First-principles data

Formula & Space group & Method & Result \\
\hline
LaNi2Si2 & I4/mmm & r²SCAN & field gradient Vzz (La) -1.56 ×10²¹ V/m²; field gradient's asymmetry (La) 0.00; quadrupole coupling size (La) 7.76 MHz; highest NQR line (La) 1.66 MHz; field gradient Vzz (Ni) 0.33 ×10²¹ V/m²; field gradient's asymmetry (Ni) 0.00 \\
Al6LaNi4 & P-6m2 & r²SCAN & field gradient Vzz (La) -9.36 ×10²¹ V/m²; field gradient's asymmetry (La) 0.00; quadrupole coupling size (La) 46.6 MHz; highest NQR line (La) 9.99 MHz \\
BaZnF4 & I4/mcm & r²SCAN & field gradient Vzz (Ba) 2.22 ×10²¹ V/m²; field gradient's asymmetry (Ba) 0.00; quadrupole coupling size (Ba) 12.7 MHz; highest NQR line (Ba) 6.35 MHz; field gradient Vzz (Zn) 16.9 ×10²¹ V/m²; field gradient's asymmetry (Zn) 0.05 \\
La4Pd2Sn5 & C2/m & r²SCAN & field gradient Vzz (Pd) 4.03 ×10²¹ V/m²; field gradient's asymmetry (Pd) 0.55; quadrupole coupling size (Pd) 64.4 MHz; highest NQR line (Pd) 18.3 MHz \\
AcGaHfO5 & C2/c & r²SCAN & field gradient Vzz (Ga) 3.02 ×10²¹ V/m²; field gradient's asymmetry (Ga) 0.22; quadrupole coupling size (Ga) 12.5 MHz; highest NQR line (Ga) 6.30 MHz; field gradient Vzz (Ac) 60.2 ×10²¹ V/m²; field gradient's asymmetry (Ac) 0.23 \\
Ga-1212 Cu2EuGaO7Sr2 & - & r²SCAN+U & field gradient Vzz (Sr) -3.24 ×10²¹ V/m²; field gradient's asymmetry (Sr) 0.71; quadrupole coupling size (Sr) 23.9 MHz; highest NQR line (Sr) 3.82 MHz; field gradient Vzz (Cu) -10.7 ×10²¹ V/m²; field gradient's asymmetry (Cu) 0.04 \\
SrMg2Sn4 & C2/c & r²SCAN & field gradient Vzz (Sr) -2.29 ×10²¹ V/m²; field gradient's asymmetry (Sr) 0.90; quadrupole coupling size (Sr) 16.9 MHz; highest NQR line (Sr) 2.62 MHz; field gradient Vzz (Mg) -0.54 ×10²¹ V/m²; field gradient's asymmetry (Mg) 0.72 \\
Cu8Y3Zn & R3m & r²SCAN & field gradient Vzz (Zn) -0.24 ×10²¹ V/m²; field gradient's asymmetry (Zn) 0.00; quadrupole coupling size (Zn) 0.697 MHz; highest NQR line (Zn) 0.209 MHz \\
La3Al2Sn4 & C2/m & r²SCAN & field gradient Vzz (Al) 1.05 ×10²¹ V/m²; field gradient's asymmetry (Al) 0.70; quadrupole coupling size (Al) 3.73 MHz; highest NQR line (Al) 1.04 MHz \\
CuInSeTe2Zr & Cmcm & r²SCAN+rVV10 & field gradient Vzz (Te) 9.07 ×10²¹ V/m²; field gradient's asymmetry (Te) 0.36; field gradient Vzz (Se) -5.80 ×10²¹ V/m²; field gradient's asymmetry (Se) 0.53 \\
AgAlSiSe4 & I-4 & r²SCAN+rVV10 & field gradient Vzz (Ag) 3.70 ×10²¹ V/m²; field gradient's asymmetry (Ag) 0.00; field gradient Vzz (Al) -0.121 ×10²¹ V/m²; field gradient's asymmetry (Al) 0.00; quadrupole coupling size (Al) 0.429 MHz; highest NQR line (Al) 0.129 MHz \\
C24H28LiN8S4Sm & I-4 & r²SCAN+rVV10 & field gradient Vzz (Li) -0.052 ×10²¹ V/m²; field gradient's asymmetry (Li) 0.00; quadrupole coupling size (Li) 0.050 MHz; highest NQR line (Li) 0.025 MHz; field gradient Vzz (S) 19.0 ×10²¹ V/m²; field gradient's asymmetry (S) 0.41 \\